Cs₂Se₃S₂ (P2₁2₁2₁) / r2SCAN+rVV10 / formation enthalpy: -0.76 eV/atom